Simulation summary

cadmium indium selenide CdIn$_{2}$Se$_{4}$ in Aem2 / MACE-MPA-0 (machine-learned potential) / cell volume V (28 atoms): 856.3 Å³ / volume per atom: 30.58 Å³
Ca2VO3 in C2/m / r2SCAN+U / unit cell volume (24 atoms): 295.2 Å³ / volume per atom: 12.30 Å³
HfMnCu$_{4}$Ga$_{2}$ intermetallic in P4/mmm / PET-OMat-S (machine-learned potential) / conventional cell volume: 112.7 Å³ / number of formula units Z: 1 / volume per atom: 14.08 Å³
rubidium lithium beryllium fluoride Rb$_{3}$LiBe$_{2}$F$_{8}$ in P$\bar{3}$m1 / DFT-r2SCAN / conventional cell volume: 199.1 Å³ / number of formula units Z: 1
Cd30SiSe32 in P-43m / r2SCAN+rVV10 / unit cell volume: 1777 Å³ / number of atoms in the cell: 63 / volume per atom: 28.20 Å³
Ba$_{2}$CaSeO$_{6}$ in Fm$\bar{3}$m / PET-OMAD-S (machine-learned potential) / unit cell volume: 545.0 Å³ / number of formula units Z: 4
cobalt gold molybdenum telluride CoAu$_{2}$Mo$_{2}$Te$_{5}$ in P2$_{1}$/m / r2SCAN+rVV10 / volume of the conventional unit cell: 1845 Å³ / number of formula units Z: 8
layered perovskite Nd$_{2}$Ti$_{2}$O$_{7}$ / DFT-PBEsol / unit-cell volume: 537.2 Å³ / number of formula units Z: 4 / volume per atom: 12.21 Å³
Sr4MgZn3 in I4/mmm / DFT-r2SCAN / cell volume (32 atoms): 989.7 Å³
In$_{4}$PAs$_{3}$ in I$\bar{4}$2m / GFN1-xTB (tight binding) / volume of the unit cell: 442.5 Å³ / number of formula units Z: 2
sodium ytterbium sulfide NaYbS$_{2}$ in R$\bar{3}$m / DFT (LDA) / cell volume (hexagonal axes, 12 atoms): 246.2 Å³
Sc$_{2}$ZnAl intermetallic in P4/mmm / DFT-PBEsol / conventional cell volume: 73.67 Å³ / number of atoms in the cell: 4